Computed values

crystal  symmetry  method  remark  result
Ag2O  Fm-3m  DFT (r2SCAN)  -  conventional cell volume 185.5 Å³; number of formula units Z 4
AuCu2Ti  F-43m  DFT-PBE  -  conventional cell volume (Z = 4) 235.9 Å³; volume per atom 14.74 Å³
CoMn  R-3m  MEAM (force field)  -  conventional cell volume (hexagonal axes, 12 atoms) 139.7 Å³
N2IBrCl2  P-1  PET-OMat-S+D3(BJ) (machine-learned potential)  -  conventional cell volume 358.9 Å³; number of formula units Z 2
BiMg2ScO6  R3  DFT-PBEsol  -  conventional cell volume (hexagonal axes) 348.9 Å³; number of formula units Z 3; volume per atom 11.63 Å³
VSb2  C2/m  DFT (r2SCAN)  -  conventional cell volume (Z = 4) 252.1 Å³; volume per atom 21.01 Å³
IrSnTe4  C2/m  DFT (r2SCAN)  -  conventional cell volume (12 atoms) 343.6 Å³
RuCu2Al3  P-3m1  hybrid DFT (HSE06)  -  conventional cell volume 78.85 Å³; number of formula units Z 1
Ta8Nb2Si5  C2/m  r2SCAN+rVV10  -  conventional cell volume 522.8 Å³; number of atoms in the cell 30
HfNb3O8  R-3m  MACE-MPA-0 (machine-learned potential)  -  conventional cell volume (hexagonal axes, Z = 3) 387.4 Å³
Co2PdCu2  C2/m  PET-OMat-S (machine-learned potential)  -  conventional cell volume 122.2 Å³; number of atoms in the cell 10
LiAg2F6  Pc  HSEsol  -  conventional cell volume 228.4 Å³; number of atoms in the cell 18
Cs2TlTeSe  P2_1/m  r2SCAN+rVV10  -  conventional cell volume 416.5 Å³; number of atoms in the cell 10
Mg2WO5  Cmcm  hybrid DFT (HSE06)  -  conventional cell volume 383.0 Å³; number of formula units Z 4; volume per atom 11.97 Å³
YSc2AlN4  R3m  SevenNet-l3i5 (machine-learned potential)  -  conventional cell volume (hexagonal axes, 24 atoms) 277.0 Å³
normal spinel Mg2SnO4  -  rigid-ion Morse (force field)  -  conventional cell volume (Z = 8) 649.5 Å³; volume per atom 11.60 Å³
BaB5O7N  Pna2_1  DFT (r2SCAN)  -  conventional cell volume 467.6 Å³; number of formula units Z 4; volume per atom 8.350 Å³
Re2Al  I4/mmm  PET-OMat-S (machine-learned potential)  -  conventional cell volume (6 atoms) 86.87 Å³
TaNbV2C3  R3m  HSE12s  -  conventional cell volume (hexagonal axes) 226.9 Å³; number of formula units Z 3
MgHgO10  C2/m  DFT-PBEsol  -  conventional cell volume 268.2 Å³; number of formula units Z 2; volume per atom 11.17 Å³
Hf4FeZn  P4/mmm  GAM  doubtful: a missing or small moment may come from starting with too little spin, or none  conventional cell volume 113.4 Å³; number of formula units Z 1; volume per atom 18.90 Å³
La23ZrAl72  P-6m2  DFT (r2SCAN)  -  conventional cell volume 2128 Å³; number of formula units Z 1; volume per atom 22.17 Å³
ZrTiSi  I4/mmm  DFT (r2SCAN)  -  conventional cell volume (12 atoms) 212.8 Å³; volume per atom 17.73 Å³
Mg3ZnS4  Pm-3m  DFT-PBEsol  -  conventional cell volume 135.9 Å³; number of formula units Z 1; volume per atom 16.98 Å³
anatase-type IrO2  -  MACE-MPA-0 (machine-learned potential)  -  conventional cell volume 154.2 Å³; number of atoms in the cell 12
In5P4Sb  Imm2  GFN1-xTB (tight binding)  -  conventional cell volume 556.5 Å³; number of formula units Z 2
Co2Pd  P-3m1  MEAM (force field)  -  conventional cell volume 37.37 Å³; number of atoms in the cell 3
Mg2CoAl  P6_3/mmc  DFT (r2SCAN)  -  conventional cell volume 131.6 Å³; number of atoms in the cell 8
Cd2Hg2S3Se  Amm2  PET-MAD-S 1.6 (machine-learned potential)  -  conventional cell volume 426.1 Å³; number of atoms in the cell 16
NiCd3O4  Pmmm  hybrid DFT (HSE06)  -  conventional cell volume 96.76 Å³; number of atoms in the cell 8
Li4AgF5  C2/m  DFT (r2SCAN)  -  conventional cell volume (20 atoms) 195.2 Å³
Zr3Si3N8  P31c  PET-OMAD-S (machine-learned potential)  -  conventional cell volume (Z = 2) 376.9 Å³; volume per atom 13.46 Å³